Computed values

At the SevenNet-l3i5 (machine-learned potential) level, MgLa2InN (magnesium lanthanum indium nitride) (space group P4/mmm) shows a unit cell volume of 120.5 Å³ and a number of formula units Z of 1.
At the PET-OMAD-S (machine-learned potential) level, GaAl3BN5 (space group R3m) shows a cell volume (hexagonal axes) of 292.9 Å³ and a number of atoms in the cell of 30.
According to PET-OMat-S (machine-learned potential), CoFePt2 (space group I-4m2) (remark: not the ground state) has a conventional cell volume (8 atoms) of 110.1 Å³.
According to DFT-PBE, rock-salt LaSb (space group Fm-3m) has a volume of the conventional unit cell (8 atoms) of 280.9 Å³.
At the DFT-HSE06 level, hexagonal Pd2Ge (space group P-62m) shows a conventional cell volume (Z = 3) of 134.1 Å³ and a volume per atom of 14.90 Å³.
According to DFT-r2SCAN, BaTiGe3O9 (space group P-6c2) has a unit-cell volume (28 atoms) of 411.6 Å³.
According to DFT-r2SCAN, Co3PtSi4 (cobalt platinum silicide) (space group R3) has a volume of the unit cell (hexagonal axes, 24 atoms) of 275.3 Å³.
At the DFT-PBE level, In2ClBr (space group P4/mmm) shows a cell volume V of 121.2 Å³, a number of formula units Z of 1 and a volume per atom of 30.31 Å³.
According to DFT (LDA), CoFe2 (space group Cmmm) has a unit cell volume (12 atoms) of 127.0 Å³.
At the r2SCAN+rVV10 level, Nd5Sb3 (space group P63/mcm) shows a unit-cell volume (16 atoms) of 485.1 Å³.
According to r2SCAN+rVV10, Ac2ThTe4 (actinium thorium telluride) (space group I-42d) has a unit cell volume (28 atoms) of 930.4 Å³.
According to DFT-r2SCAN, NaCaTi2VSiO10 (space group P21) has a volume of the conventional unit cell (Z = 2) of 382.1 Å³.
According to DFT-PBEsol, HfZrMo4N6 (hafnium zirconium molybdenum nitride) (space group C2/m) has a unit-cell volume of 254.2 Å³, a number of formula units Z of 2 and a volume per atom of 10.59 Å³.
At the DFT-r2SCAN level, Ir4Bi4TeS3 (space group R3) shows a volume of the unit cell (hexagonal axes) of 749.6 Å³, a number of formula units Z of 3 and a volume per atom of 20.82 Å³.
At the r2SCAN+U level, V7O8 (vanadium oxide) (space group C2/m) shows a unit cell volume of 309.3 Å³ and a number of formula units Z of 2.
According to DFT-PBEsol, La2O2Se (space group I4/mmm) has a conventional cell volume (Z = 2) of 199.3 Å³ and a volume per atom of 19.93 Å³.
According to DFT-PBEsol, Ba2ZrPbO6 (space group P4/mmm) has a unit cell volume of 150.8 Å³ and a number of formula units Z of 1.
According to HSE06+D3, β-GaSe has a cell volume V (8 atoms) of 188.1 Å³.
At the DFT-r2SCAN level, Be15SiB2C6 (space group P-4m2) shows a volume of the conventional unit cell of 172.6 Å³ and a number of atoms in the cell of 24.
According to SevenNet-l3i5 (machine-learned potential), Ca2CuS3 (calcium copper sulfide) (space group Immm) has a cell volume V of 254.6 Å³ and a number of atoms in the cell of 12.
According to optB88-vdW, CSe2 (space group Pa-3) has a unit-cell volume (12 atoms) of 356.1 Å³.
At the DFT-r2SCAN level, LiRhO2 (space group R3m) shows a unit-cell volume (hexagonal axes, Z = 3) of 118.4 Å³.
According to DFT-PBEsol, Ni4BPb (space group P4/mmm) has a unit-cell volume (Z = 1) of 76.09 Å³ and a volume per atom of 12.68 Å³.
According to DFT-PBEsol, Nb2Mo3 (space group R-3m) has a cell volume V (hexagonal axes, Z = 3) of 241.8 Å³ and a volume per atom of 16.12 Å³.
At the r2SCAN+rVV10 level, ZrSeS (space group P21/m) shows a unit cell volume (Z = 2) of 146.4 Å³.
At the MACE-MPA-0 (machine-learned potential) level, Ti4CN3 (space group Cmmm) shows a volume of the conventional unit cell of 154.2 Å³ and a number of formula units Z of 2.
At the DFT-PBE level, VMnP (vanadium manganese phosphide) (space group P4/nmm) shows a unit cell volume (6 atoms) of 72.66 Å³.
According to SevenNet-0 (machine-learned potential), Ti3SiS8 (space group C2/m) has a unit cell volume (24 atoms) of 453.4 Å³ and a volume per atom of 18.89 Å³.
According to DFT-PBEsol, Pb2Cl5F (space group I4mm) has a conventional cell volume of 546.0 Å³ and a number of formula units Z of 2.
At the DFT-r2SCAN level, MgBeSe2 (space group I-42d) shows a cell volume (Z = 4) of 341.3 Å³.
At the PET-OMat-S (machine-learned potential) level, BaSrHfZrO6 (space group F-43m) shows a cell volume of 587.5 Å³, a number of atoms in the cell of 40 and a volume per atom of 14.69 Å³.
According to DFT-r2SCAN, BiInAl2S6 (space group C2/c) has a conventional cell volume (Z = 4) of 922.8 Å³.